We ran HSE06 on La4PS7 (space group P-4m2) and found that its unit cell volume (Z = 1) is 268.6 Å³ and its volume per atom is 22.38 Å³. We ran HSE06 on In2S3 (space group I41md) and found that its unit cell volume is 624.2 Å³ and its number of atoms in the cell is 20. When cubic MnRe$_3$Ni$_8$In$_4$ (space group Pm$\bar{3}$m) is calculated with PBE, the unit cell volume is 226.2 Å³ and the number of atoms in the cell is 16. We ran PBEsol on rhombohedral Ru$_2$CuAl$_4$ (space group R$\bar{3}$m) and found that its unit cell volume (hexagonal axes, Z = 3) is 296.8 Å³.